Simulation summary

Compound; Symmetry; Method; Remark; Net moment per formula unit [μB]
MoVS4; P-6m2; DFT-r2SCAN; -; 0.93
orthorhombic Y3Zr2PbSn2; Cmcm, No. 63; DFT-r2SCAN; -; 0.00
rhombohedral FePt2Au; R-3m, No. 166; DFT-HSE06; "doubtful: the run may have ended in a false, metastable or unconverged electronic or spin state; other calculations of this phase find no net moment"; 4.06
rhombohedral MgCdCo2O4; R3m, No. 160; WC; not the ground state; 6.01
Co7Ni2; P-31m; DFT-r2SCAN; -; 14.12
tetragonal copper(II) hexafluorozirconate (CuZrF6); I4/m, No. 87; DFT-PBEsol; other calculations of this phase find no net moment; 1.00
orthorhombic Ag2CuHF6; Pmn2_1, No. 31; DFT-r2SCAN; -; 0.00
orthorhombic ZrWMn; Imma, No. 74; DFT-r2SCAN; -; 0.00
hexagonal SrHgSn; P6_3mc, No. 186; r2SCAN+rVV10; -; 0.00
CrBrI2; Amm2; optPBE-vdW; not the ground state; 3.0
rhombohedral Sr2PdTiO6; R-3, No. 148; DFT-r2SCAN; -; 0.00
cubic RaBa3O4; I-43m, No. 217; DFT-r2SCAN; -; 0.00
tetragonal Ta2MoHg; P4/nmm, No. 129; DFT-PBEsol; -; 0.00
tetragonal Sc10Pb4N3; I4/mmm, No. 139; DFT-r2SCAN; -; 0.00
wülfingite (zinc hydroxide); -; r2SCAN+rVV10; -; 0.00
monoclinic Zr2Ir2Si; C2/m, No. 12; DFT-PBE; -; 0.00